Simulation summary

Task: estimate the r2SCAN result for Ag2AuVS4 (space group I-42m).
Answer: E_form -0.41 eV per atom

Q: What does r²SCAN+rVV10 with HSE06 band edges give for V_Al in CuAu-I In0.5Al0.5As (at the allowed chemical potentials that minimize its formation energy) (remark: further charges may be stable)?
A: The formation energy in the +3 charge state with the Fermi level at the valence band maximum is 2.04 eV, the formation energy in the +1 charge state with the Fermi level at the valence band maximum is 1.94 eV, the formation energy in the 0 charge state with the Fermi level at the valence band maximum is 2.88 eV, the formation energy in the -2 charge state with the Fermi level at the valence band maximum is 4.12 eV and the formation energy in the -3 charge state with the Fermi level at the valence band maximum is 5.15 eV.

Q: What does r2SCAN give for Re9Ir (space group Amm2)?
A: The average volume per atom is 14.6 Å³ per atom.

Task: estimate the r²SCAN+rVV10 result for Cu2TaNiTe4 (space group Fmm2).
Answer: average volume per atom 25.4 Å³ per atom

Q: What does r²SCAN+rVV10 give for C15H12BrNO (space group P21)?
A: The stiffness matrix element C46 is -1.0 GPa.

Q: What does r2SCAN give for Sr2MgAu4Si3 (space group P-4m2)?
A: The plasma frequency is 4.90 eV, the root-mean-square Fermi velocity is 6.75 ×10⁵ m/s, the resistivity–mean free path product (ρλ) is 15.2 ×10⁻¹⁶ Ω m², the smallest intraband plasma frequency is 4.88 eV, the maximum Drude plasma frequency is 4.92 eV and the best-axis ρλ is 14.7 ×10⁻¹⁶ Ω m².

Task: estimate the r2SCAN result for MgTaN2 (space group P63/mmc).
Answer: rms electron velocity at the Fermi level 3.59 10⁵ m/s, a-axis plasma frequency 2.83 eV, intraband plasma frequency for b-axis polarisation 2.83 eV and plasma frequency for light polarized along c 2.27 eV

Q: What does MACE-MPA-0 (machine-learned potential) give for Ru2Ni (space group I4/mmm)?
A: The B_0 is 251 GPa.

Task: estimate the r2SCAN result for AmHg2Cd (space group Fm-3m).
Answer: mean Bader effective charge Q_B of Am 1.23 e, mean Bader effective charge Q_B of Hg -0.66 e and mean Bader effective charge Q_B of Cd 0.09 e

Task: estimate the WC result for Mn2N (space group P-31m) (spins 120° order) (remark: doubtful).
Answer: ΔE vs. the calculation with initially parallel spins -26.05 meV per Mn atom

Q: What does r²SCAN+rVV10 give for ordered TlIn0.5Ga0.5Se2 (space group I-4)?
A: The electron DOS mass m_de is 2.2 m_e, the effective conduction band density of states (300 K) is 8.2e+19 cm⁻³, the energy difference between the first and second conduction bands is 0.37 eV, the m_h is 0.77 m_e, the m_dh* is 1.2 m_e and the 300 K effective density of valence-band states N_V is 3.5e+19 cm⁻³.

Task: estimate the r²SCAN+U result for AlV2O4 (space group I41/amd).
Answer: nearest-neighbour bond length d(Al–O) 1.78 angstrom and nearest-neighbour bond length d(V–O) 2.06 angstrom

Q: What does r2SCAN give for ordered LaSn0.25Si0.75 (space group Cm)?
A: The La 5d orbital occupancy per atom is 2.2, the E_F-referenced center of mass of the occupied La 5d partial DOS is -1.88 eV, the La 4f orbital occupancy per atom is 0.1, the E_F-referenced center of mass of the occupied La 4f partial DOS is -1.50 eV, the Sn 5s orbital occupancy per atom is 1.3 and the E_F-referenced center of mass of the occupied Sn 5s partial DOS is -7.45 eV.

Task: estimate the HSE06 result for the (100) surface of ZrPbO4 (space group I41md) (10.4 Å film).
Answer: conduction band minimum below the vacuum level 6.07 eV

Q: What does r2SCAN give for CuAuAl2S4 (space group I-42m)?
A: The E_form is -0.81 eV per atom.

Q: What does r²SCAN+rVV10 give for Y6BiSb5 (space group C2/m)?
A: The interband imaginary permittivity ε″ at 0.5 eV is 2.7, the interband imaginary permittivity ε″ at 0.75 eV is 0.59, the interband imaginary permittivity ε″ at 1 eV is 7.9, the interband imaginary permittivity ε″ at 1.25 eV is 16, the interband imaginary permittivity ε″ at 1.5 eV is 13 and the interband imaginary permittivity ε″ at 2 eV is 12.